{"compound": "dipotassium ditungstate (K2W2O7)", "space_group": "#14", "method": "DFT (r2SCAN)", "remark": "without LO-TO splitting", "highest zone-center phonon frequency [cm-1]": 918}
{"compound": "Mg3RhGa2", "space_group": "Immm", "method": "DFT (r2SCAN)", "states at the Fermi level per eV per atom of its element (Rh 4d)": 0.75, "states at the Fermi level per eV per atom of its element (Ga 4s)": 0.071, "states at the Fermi level per eV per atom of its element (Ga 4p)": 0.60}
{"compound": "CuPd2O5", "space_group": "C2/c", "method": "DFT (r2SCAN)", "elastic constant (C46) [GPa]": -17.3}
{"compound": "MnRuAl2", "space_group": "#123", "method": "DFT (r2SCAN)", "nearest neighbours (Ru–Al) [Å]": 2.58, "nearest neighbours (Mn–Al) [Å]": 2.65}
{"compound": "YFe2B6", "space_group": "#71", "method": "DFT (r2SCAN)", "net magnetic moment [μB/atom]": 0.0}
{"compound": "CsRbCoBr4", "space_group": "#11", "method": "hybrid DFT (HSE06)", "sizes of the largest moments within atomic spheres (Co) [μB]": 2.59}
{"compound": "CoNi2", "space_group": "#11", "method": "DFT (r2SCAN)", "net magnetic moment [μB/atom]": 1.1}
{"compound": "La5CuTi2O7S5", "space_group": "#62", "method": "DFT (r2SCAN)", "electrons per atom (filled shells, Ti 3d)": 2.0, "band centre from the valence band top (filled shells, Ti 3d) [eV]": -4.54, "electrons per atom (filled shells, O 2p)": 4.8, "band centre from the valence band top (filled shells, O 2p) [eV]": -3.89, "electrons per atom (filled shells, S 3p)": 4.7, "band centre from the valence band top (filled shells, S 3p) [eV]": -2.28}